DFT results

We ran MACE-MPA-0 (machine-learned potential) on Mn4P2O9 (No. 62) and found that its volume is 13 A^3/atom.
We ran r²SCAN on Hf2FeIr (No. 225) and found that its volume is 17 A^3/atom.
We ran PBEsol on V3W5 (No. 229) (-1.5% biaxial strain parallel to (110)) and found that its volume is 14 A^3/atom.
We ran r²SCAN on YSc2Pt (No. 63) and found that its volume is 24 A^3/atom.
When SrCaBeP2 (No. 36) is calculated with PBEsol, the volume is 21 A^3/atom.
We ran r²SCAN on K4NpF10 (I4/m) and found that its volume is 18 A^3/atom.
We ran r²SCAN on Pu2HfH6 (Immm) and found that its volume is 11 A^3/atom.
We ran LDA on AlInSb2 (No. 115) and found that its volume is 31 A^3/atom.
When CrB4O6N (No. 216) is calculated with r²SCAN+U, the volume is 8 A^3/atom.
When Cs2CeAc2S6 (No. 12) is calculated with r²SCAN+rVV10, the volume is 36 A^3/atom.
We ran MACE-MPA-0+D3(BJ) (machine-learned potential) on K2Li3I5 (No. 12) and found that its volume is 33 A^3/atom.
We ran PBEsol on InGaPSb (P2221) and found that its volume is 27 A^3/atom.
When Sr2UVO6 (No. 14) is calculated with r²SCAN+U, the volume is 14 A^3/atom.
When La3Y3Bi3Te2Se (No. 8) is calculated with PBEsol, the volume is 31 A^3/atom.
We ran r²SCAN on Sc3CoRu2Ga3 (No. 189) and found that its volume is 16 A^3/atom.
We ran MACE-MPA-0 (machine-learned potential) on Ti2Ag (No. 139) (-1.5% uniaxial deformation along [001]) and found that its volume is 17 A^3/atom.
We ran r²SCAN on ThNi2In2 (No. 129) and found that its volume is 20 A^3/atom.
When ZnMnTeO6 (No. 163) is calculated with r²SCAN+U, the volume is 11 A^3/atom.
We ran rMS-RPBEl on Ag2SrSnSe4 (No. 121) and found that its volume is 28 A^3/atom.
We ran LDA on ZrWGeS6 (P3m1) and found that its volume is 18 A^3/atom.
When Sr4Ga2O6Te (No. 139) is calculated with r²SCAN+rVV10, the volume is 16 A^3/atom.
We ran r²SCAN on AgAu6Sn (No. 38) and found that its volume is 18 A^3/atom.
When TaNbCo10 (No. 12) is calculated with r²SCAN+rVV10, the volume is 12 A^3/atom.
We ran OFR2 on Sr2MgTeO6 (No. 12) and found that its volume is 12 A^3/atom.